DFT results

HoRbSe2 [#166] | r²SCAN+rVV10 | u_rms,∥c(Rb, 298 K): 0.113 Å | √⟨u_⊥c²⟩ of Rb at 298 K: 0.132 Å | u_rms,∥c(Ho, 298 K): 0.098 Å | √⟨u_⊥c²⟩ of Ho at 298 K: 0.088 Å | u_rms,∥c(Se, 298 K): 0.095 Å | √⟨u_⊥c²⟩ of Se at 298 K: 0.094 Å